Cu₂HgSiSe₃.₅₈₃S₀.₄₁₇ (Pmn2₁), random alloy; r²SCAN; ΔE_mix: 2.2 meV atom⁻¹; regular-solution coefficient of the mixing energy: 0.048 eV per shared site; mass per unit volume: 6.11 g/cm³; V/V_Vegard − 1: 0.0 %